Simulation summary

Q: What does r²SCAN+rVV10, against HSE06's band edges give for tin on the arsenic site in AsS2 (space group P21)?
A: The EC − ED is 1.67 eV, the acceptor charge transition level referenced to the VBM is 0.76 eV and the deepest defect transition level, from the nearer of the VBM and CBM is 0.76 eV.

Task: estimate the r²SCAN result for Cd2SeTe (space group P3m1) (+2% biaxial strain in the (11-20) plane).
Answer: energy relative to the unstrained structure 4.888 meV per atom and half-trace of the in-plane stress tensor (compression negative) 1.344 GPa

Task: estimate the r²SCAN result for HfMnRh2 (space group P4/mmm).
Answer: net magnetization 1.19 μB/atom

Q: What does r²SCAN, from the optical spectrum give for C2CoY (space group Amm2)?
A: The intraband plasma energy ħω_p is 2.20 eV.

Q: What does HSE06 give for Cs8N16Ta5V3 (space group P-43m)?
A: The calculated band gap is 2.16 eV.

Q: What does r²SCAN+rVV10 give for C9H12Cl2N4 (space group P-1)?
A: The electron occupation of the 2p subshell per carbon atom is 2.7, the carbon 2p band centre (filled states only, valence band top at zero) is -5.28 eV, the electron occupation of the 1s subshell per hydrogen atom is 0.6, the hydrogen 1s band centre (filled states only, valence band top at zero) is -5.91 eV, the electron occupation of the 2p subshell per nitrogen atom is 3.7 and the nitrogen 2p band centre (filled states only, valence band top at zero) is -4.75 eV.

Task: estimate the r²SCAN, against HSE06's band edges result for a bromine interstitial in Cu2In2S3Se (space group C2).
Answer: EC − ED 0.51 eV and deepest defect transition level, from the nearer of the VBM and CBM 0.51 eV

Q: What does r²SCAN + SOC give for hole transport in INaO6Sr2 (space group P21/c) (remark: The holes are so heavy that they may hop rather than move in bands, which the calculation assumes)?
A: The Seebeck coefficient S at T = 300 K and doping concentration 1e+18 cm⁻³ is 786 uV/K, the Seebeck coefficient S at T = 300 K and doping concentration 1e+19 cm⁻³ is 588 uV/K, the Seebeck coefficient S at T = 300 K and doping concentration 1e+20 cm⁻³ is 390 uV/K and the Seebeck coefficient S at T = 300 K and doping concentration 1e+21 cm⁻³ is 196 uV/K.

Task: estimate the r²SCAN+rVV10 result for Hg5Pb (space group Pmmn).
Answer: net magnetization 0.00 μB/atom

Task: estimate the r²SCAN+rVV10 result for Br6HgThTl2 (space group R3).
Answer: average electron effective mass 7.30 m₀

Q: What does PBEsol give for Ba4CuZn (space group P4/mmm)?
A: The softest optical mode frequency at q = 0 (negative if unstable) is 24.44 1/cm, the 300 K lattice-scattering resistivity in the basal plane is 55.24 uOhm cm, the ρph(300 K) along c is 91.36 uOhm cm, the electron-phonon interaction constant lambda is 0.607 and the conduction-electron mean free path at 300 K is 3.026 nm.

Task: estimate the r²SCAN result for CaF8SrZn2 (space group I-4) (remark: signs depend on the cell's orientation).
Answer: r63 (ionic) -0.23 pm/V, r41 (ionic) 0.20 pm/V, r51 (ionic) -0.10 pm/V and r13 (ionic) -0.01 pm/V

Q: What does rVV10 give for Bi2Cu2O2SSe (space group P4mm) (ε_[001] = +2.4%, uniaxial)?
A: The softest optical mode frequency at q = 0 (negative if unstable) is 38.93 1/cm.

Task: estimate the r²SCAN+rVV10 result for ordered PtSe1.5S0.5 (space group P-3m1).
Answer: u_rms of Pt along c at 298 K 0.111 Å, u_rms,⊥c(Pt, 298 K) 0.065 Å, u_rms of Se along c at 298 K 0.110 Å, u_rms,⊥c(Se, 298 K) 0.080 Å, u_rms of S along c at 298 K 0.113 Å and u_rms,⊥c(S, 298 K) 0.080 Å

Q: What does r²SCAN+rVV10 give for HfSSe7Sn3 (space group Cm) (remark: doubtful: the cell may not be fully relaxed)?
A: The minimum first-shell distance around Sn is 2.677 Å and the longest Sn–X distance (X = first-shell neighbor) is 2.776 Å.

Q: What does r²SCAN+U give for CoFe4La2O15Sr3 (space group R-3m)?
A: The worst-axis ρ0λ is 48.8 ×10⁻¹⁶ Ω m² and the transport spin polarisation is 100 %.

Q: What does r²SCAN give for the GaAs(100)/Pt7Cu interface?
A: The γ_int is -0.17 J/m^2.

Task: estimate the r²SCAN result for Co2Pt3Ti4 (space group P-3m1).
Answer: unscreened intraband plasma energy 2.15 eV, smallest principal Drude plasma energy ħω_p 1.89 eV, energy of the lowest plasmon mode 12.95 eV, total solar absorptance of an opaque surface 46 %, visible light transmission (VLT) through a 10 nm film 19 % and width of the hyperbolic region 0.00 eV

Q: What does MACE-MPA-0 (machine-learned potential) give for MgHg2Te3 (space group Cmc21)?
A: The softest optical mode frequency at q = 0 (negative if unstable) is 23.50 1/cm.

Task: estimate the r²SCAN+U result for perovskite DyFeO3(001) (outermost layer 2 O, subsurface O).
Answer: O surface-atom displacement along the outward normal, referenced to the slab center -0.20 Å

Task: estimate the r²SCAN result for ternary skutterudite Ge3Rh2Se3(01-12) (space group R-3) (outermost layer half a plane of Rh4Ge2Se2, subsurface 2 Se, from the bulk band edges).
Answer: surface EA 3.97 eV

Task: estimate the r²SCAN+U result for Mn4SnH2Si4B2O18 (space group P-1).
Answer: average electron effective mass 0.53 m₀

Task: estimate the r²SCAN with HSE06 band edges result for a vacancy on the fluorine sublattice in F2La3NbO4Se2 (space group Pnma) (Wyckoff 4c, x = 0.06, y = 0.25, z = 0.83, in the chemical potential limit that most favors the defect) (remark: further charges may be stable; By its imaginary polar vibration the perfect crystal would distort at 0 K, and these numbers are for the undistorted form).
Answer: E_form (EF at midgap) 0.45 eV

Q: What does r²SCANh give for wurtzite MgTe (r2SCAN+rVV10 optimized structure)?
A: The calculated minimum vertical gap between the valence and conduction bands is 3.69 eV.
When it is measured, the band gap is 3.49 eV (β, wurtzite, direct).

Task: estimate the r²SCAN + SOC result for cubic Br3CsGe.
Answer: spin-splitting energy ΔE (VB) 0.00 meV, coefficient α of the SOC-induced valence-band spin splitting 0.00 eV Å, spin-orbit split-off energy of the conduction band 0.21 eV, conduction-band spin splitting Δc 0.00 meV and coefficient α of the linear-in-k spin splitting in the conduction band 0.00 eV Å

Q: What does r²SCAN+U give for Ni34O40Tc3 (space group I4/mmm)?
A: The r2SCAN+U BTE phonon MFP at 50% thermal conductivity accumulation at 300 K is 176.2 nm and the Γ_4ph/Γ_total of heat-carrying phonons at 300 K (r2SCAN+U, BTE) is 4.8 %.

Task: estimate the r²SCAN with HSE06 band edges result for interstitial Ga in defect chalcopyrite ZnGa2S4 (space group I-4) (in the growth that favours it most).
Answer: ΔEf(q = +1) with the Fermi energy at the VBM 0.60 eV, ΔEf(q = 0) with the Fermi energy at the VBM 3.68 eV and ΔEf(q = -1) with the Fermi energy at the VBM 6.93 eV

Q: What does r²SCAN+rVV10 give for Ba4Cu (space group Cmce)?
A: The spontaneous magnetization is 0.025 T.

Q: What does r²SCAN give for Rb5LaMo4O16 (space group P2/m)?
A: The electron occupation of the 4p subshell per rubidium atom is 6.0, the rubidium 4p band centre (filled states only, valence band top at zero) is -8.21 eV, the electron occupation of the 5d subshell per lanthanum atom is 1.0, the lanthanum 5d band centre (filled states only, valence band top at zero) is -2.58 eV, the electron occupation of the 4f subshell per lanthanum atom is 0.2 and the lanthanum 4f band centre (filled states only, valence band top at zero) is -1.50 eV.

Q: What does diffusion Monte Carlo on cohesion (with LDA's fixed nodes) give for As4Sr3 (space group Fdd2)?
A: The DMC cohesive energy is 3.46 eV/atom.

Task: estimate the HSE06 result for S2Se2SnTi (space group P3m1) (under 6 GPa pressure).
Answer: calculated smallest valence-to-conduction band gap at the same k-point 0.645 eV

Task: estimate the vdW-DF3-opt1 result for AuLaSiZn2 (space group Imm2) (ε_[100] = +2.4%, uniaxial).
Answer: calculated band gap 0.00 eV